Calculated properties

compound & method & result \\
\hline
Sr impurity in 600-nm-thick Ga18In18N36 with a doping concentration of 1 × 10¹⁷ cm⁻³ & VASP (PBE+U) & defect level (VBM = 0) 0.7751 eV; log₁₀ of the SRH-limited carrier lifetime -9.41 s; open-circuit voltage (VOC) 1.12 V; base-10 logarithm of the dark current density -13.3 A/cm² \\
Li–O complex in AlN & VASP (PBE+U) & defect level (VBM = 0) 1.341 eV; log₁₀ of the hole capture coefficient Cp -6.40 cm³/s; temperature of the DLTS peak maximum 578 K; radiative electron trapping coefficient 0.198 10⁻¹³ cm³/s \\